Simulation summary

Holes in RbMnO4 in Pnma was studied in HSE06 + SOC (remark: The holes are so heavy that they may hop rather than move in bands, which the calculation assumes), where its Seebeck coefficient at 600 K (doping 1e+18 per cm³) equals 831 μV/K, its Seebeck coefficient at 600 K (doping 1e+19 per cm³) equals 632 μV/K, its Seebeck coefficient at 600 K (doping 1e+20 per cm³) equals 434 μV/K and its Seebeck coefficient at 600 K (doping 1e+21 per cm³) equals 239 μV/K.

Within HSE06 + SOC, electrons in AgCdGaTe3 in Cm is found to have a Seebeck coefficient at 600 K (doping 1e+18 per cm³) of -312 μV/K, a Seebeck coefficient at 600 K (doping 1e+19 per cm³) of -162 μV/K and a Seebeck coefficient at 600 K (doping 1e+20 per cm³) of -114 μV/K.

Within r²SCAN + SOC, hole carriers in zinc-blende ZnS in F-43m is found to have a Seebeck coefficient at 600 K (doping 1e+18 per cm³) of 686 μV/K, a Seebeck coefficient at 600 K (doping 1e+19 per cm³) of 488 μV/K, a Seebeck coefficient at 600 K (doping 1e+20 per cm³) of 293 μV/K and a Seebeck coefficient at 600 K (doping 1e+21 per cm³) of 120 μV/K.

Electrons in Ga3AsS3 in Cm was studied in HSE06 + SOC, where its Seebeck coefficient at 600 K (doping 1e+18 per cm³) equals -413 μV/K, its Seebeck coefficient at 600 K (doping 1e+19 per cm³) equals -232 μV/K and its Seebeck coefficient at 600 K (doping 1e+20 per cm³) equals -114 μV/K.

Within r²SCAN + SOC, holes in SrAl2S4 in Fddd is found to have a Seebeck coefficient at 600 K (doping 1e+18 per cm³) of 691 μV/K, a Seebeck coefficient at 600 K (doping 1e+19 per cm³) of 493 μV/K, a Seebeck coefficient at 600 K (doping 1e+20 per cm³) of 296 μV/K and a Seebeck coefficient at 600 K (doping 1e+21 per cm³) of 106 μV/K.

Within r²SCAN + SOC, electron transport in CdGeAsP in Cc (remark: The undoped crystal's own electrons and holes change the coefficient by 10 μV/K or more up to 10¹⁸ per cm³ at 900 K, and the second set's often at heavier doping and lower temperature too. Those values hang on the gap, and on giving electrons and holes the same relaxation time. r2SCAN usually makes a gap too narrow. HSE06 gives these bands a gap of 1.06 eV) is found to have a Seebeck coefficient at 600 K (doping 1e+18 per cm³) of -242 μV/K and a Seebeck coefficient at 600 K (doping 1e+19 per cm³) of -97 μV/K.

Within HSE06 + SOC, electrons in Ba3Ge2B6O16 in P-1 is found to have a Seebeck coefficient at 600 K (doping 1e+18 per cm³) of -522 μV/K, a Seebeck coefficient at 600 K (doping 1e+19 per cm³) of -326 μV/K, a Seebeck coefficient at 600 K (doping 1e+20 per cm³) of -146 μV/K and a Seebeck coefficient at 600 K (doping 1e+21 per cm³) of -32 μV/K.

Within r²SCAN + SOC, hole carriers in monoclinic thulium niobate is found to have a Seebeck coefficient at 600 K (doping 1e+18 per cm³) of 748 μV/K, a Seebeck coefficient at 600 K (doping 1e+19 per cm³) of 550 μV/K, a Seebeck coefficient at 600 K (doping 1e+20 per cm³) of 354 μV/K and a Seebeck coefficient at 600 K (doping 1e+21 per cm³) of 178 μV/K.

Hole carriers in indium oxide (In2O3) in Pbca was studied in HSE06 + SOC (remark: The holes are so heavy that they may hop rather than move in bands, which the calculation assumes), where its Seebeck coefficient at 600 K (doping 1e+18 per cm³) equals 881 μV/K, its Seebeck coefficient at 600 K (doping 1e+19 per cm³) equals 683 μV/K, its Seebeck coefficient at 600 K (doping 1e+20 per cm³) equals 484 μV/K and its Seebeck coefficient at 600 K (doping 1e+21 per cm³) equals 286 μV/K.

Hole carriers in RbCu2VS4 in Ama2 was studied in r²SCAN + SOC (remark: The undoped crystal's own electrons and holes change the coefficient by 10 μV/K or more up to 10¹⁸ per cm³ at 900 K, and the second set's often at heavier doping and lower temperature too. Those values hang on the gap, and on giving electrons and holes the same relaxation time. r2SCAN usually makes a gap too narrow), where its Seebeck coefficient at 600 K (doping 1e+18 per cm³) equals 762 μV/K, its Seebeck coefficient at 600 K (doping 1e+19 per cm³) equals 564 μV/K, its Seebeck coefficient at 600 K (doping 1e+20 per cm³) equals 367 μV/K and its Seebeck coefficient at 600 K (doping 1e+21 per cm³) equals 180 μV/K.

Within r²SCAN + SOC, electron transport in ordered ZnSn0.5Si0.5P2 in I-4 is found to have a Seebeck coefficient at 600 K (doping 1e+18 per cm³) of -523 μV/K, a Seebeck coefficient at 600 K (doping 1e+19 per cm³) of -331 μV/K, a Seebeck coefficient at 600 K (doping 1e+20 per cm³) of -182 μV/K and a Seebeck coefficient at 600 K (doping 1e+21 per cm³) of -100 μV/K.

Within HSE06 + SOC, electrons in Ba2ZnB6O12 in P-1 is found to have a Seebeck coefficient at 600 K (doping 1e+18 per cm³) of -522 μV/K, a Seebeck coefficient at 600 K (doping 1e+19 per cm³) of -325 μV/K, a Seebeck coefficient at 600 K (doping 1e+20 per cm³) of -144 μV/K and a Seebeck coefficient at 600 K (doping 1e+21 per cm³) of -28 μV/K.